Calculated properties

NaGeSbO5 (space group C2/c) by r²SCAN -> single-crystal elastic constant C44 35.9 GPa, single-crystal elastic constant C55 92.4 GPa, single-crystal elastic constant C66 49.6 GPa, single-crystal elastic constant C15 32.2 GPa, single-crystal elastic constant C25 16.3 GPa, single-crystal elastic constant C35 -19.8 GPa